Computed values

According to DFT (r2SCAN), Sc2Te (space group Pnma) has an elastic stiffness C44 of 53.6 GPa, an elastic stiffness C55 of 39.1 GPa and an elastic stiffness C66 of 61.5 GPa. According to DFT (r2SCAN), K3LaBi2O6 (space group P-3m1) has an EFG tensor eigenvalue Vzz for La of -4.91 ×10²¹ V/m², an electric field gradient asymmetry η at the lanthanum nucleus of 0.00, a modulus of the lanthanum nuclear quadrupole coupling e²Qq/h of 24.4 MHz, a highest zero-field quadrupole resonance frequency of the La nuclei of 5.24 MHz, an EFG tensor eigenvalue Vzz for Bi of -55.0 ×10²¹ V/m² and an electric field gradient asymmetry η at the bismuth nucleus of 0.00. According to r2SCAN+rVV10, a (010) slab of C8H7CoN3O2S2 (space group P-1) (top layer H (out of HN), then H, S, half a plane of C, H (out of CH2), CHO (out of C3HO), 2 C (out of C3HO), N, CH (out of CH2), half a plane of C, H, N (out of HN) and CS, from the bulk band edges) has a surface EA of 4.24 eV. At the HSE06 + SOC level, SrAgP (space group P6_3/mmc) shows a thermopower of the undoped material at 600 K assuming DOS-proportional scattering of 544 μV K⁻¹ and a thermopower of the undoped material at 900 K assuming DOS-proportional scattering of 462 μV K⁻¹. According to DFT (r2SCAN), La2GaN3 (space group C2/c) has a wavenumber of the most intense infrared band of 321 cm⁻¹, a band strength A of the most intense IR absorption of 1486 km/mol, a combined IR intensity of all vibrational modes of 9227 km/mol and a highest polar LO phonon frequency of 801 cm⁻¹. According to r2SCAN+D3(BJ)-ATM, CaYCuS3 (space group C2/m) (remark: doubtful) has a directional harmonic mean hole mass ⟨1/mh*⟩⁻¹ of 0.593 m_0. According to DFT (r2SCAN), Ba2PtAg (space group Amm2) has a computed band gap with SOC of 0.00 eV. At the WC level, Cs2SeSO5 (space group P1) (remark: doubtful: it includes the strain energy of another functional's geometry) shows a heat of formation of -1.46 eV per atom.